Simulation summary

We ran r²SCAN on hexagonal RbNbBr<sub>3</sub> (No. 194) and found that its volume of the unit cell (10 atoms) is 311.0 Å³.

When monoclinic CsPCl<sub>6</sub> (No. 15) is calculated with r2SCAN+rVV10, the cell volume V is 846.1 Å³ and the number of formula units Z is 4.

We ran r²SCAN on monoclinic K<sub>2</sub>RbSc<sub>3</sub>Te<sub>6</sub> (No. 8) and found that its conventional cell volume (Z = 2) is 800.9 Å³.

When ilmenite-type MnSnO3 (R-3) is calculated with r²SCAN, the volume of the unit cell (hexagonal axes, 30 atoms) is 360.6 Å³ and the volume per atom is 12.02 Å³.

We ran r²SCAN on tetragonal Ta<sub>8</sub>Si (No. 139) and found that its unit cell volume is 315.3 Å³ and its number of atoms in the cell is 18.

We ran SOGGA11 on tetragonal CoPtSi (No. 129) and found that its unit cell volume (6 atoms) is 77.79 Å³ and its volume per atom is 12.97 Å³.

We ran r2SCAN+rVV10 on hexagonal Nd<sub>3</sub>Ni<sub>13</sub>B<sub>2</sub> (No. 191) and found that its unit-cell volume is 231.3 Å³ and its number of atoms in the cell is 18.

We ran DFT-LDA on Hf3MoN4 (Pmn21) and found that its unit cell volume is 175.2 Å³ and its number of atoms in the cell is 16.